Simulation summary

[PET-MAD-S 1.6 (machine-learned potential)] chalcopyrite magnesium silicon arsenide in I4̄2d, no. 122: unit-cell volume = 375.4 Å³, number of formula units Z = 4
[DFT-r2SCAN] Ta2WS6 in P63/mcm: unit-cell volume = 357.1 Å³, number of atoms in the cell = 18
[DFT-r2SCAN] Sr₂AuAl in R3m, no. 160: unit-cell volume (hexagonal axes) = 432.5 Å³, number of formula units Z = 3
[MACE-MPA-0 (machine-learned potential)] Hf2RhNi3Al2 in P3m1: unit-cell volume (8 atoms) = 120.1 Å³, volume per atom = 15.01 Å³